Calculations on monoclinic InHg2CuSe4 [No. 8] with r2SCAN+rVV10 yield a net moment per formula unit of 0.00 μB.
Calculations on monoclinic In5Mg3TlTe12 [No. 5] with r2SCAN+rVV10 yield a net moment per formula unit of 0.00 μB.
With HSE06, we obtain for monoclinic Ni2FeS4 [No. 12] (remark: doubtful; another spin order may be lower) a net moment per formula unit of 2.02 μB.
Calculations on tetragonal PtCs2O2 [No. 139] with r2SCAN+rVV10 yield a net moment per formula unit of 0.00 μB.